Task: estimate the HSE12 result for NiAu₂Sn₂ intermetallic [P6̄m2, no. 187].
Answer: density of states within about 0.2 eV of the Fermi level 0.236 states/eV per atom

Task: estimate the DFT-r2SCAN result for CuPt-ordered GaAs₀.₅P₀.₅.
Answer: powder d 55.1 pm/V, largest d with pump and harmonic polarised alike 75.5 pm/V and Miller ratio 0.068 pm/V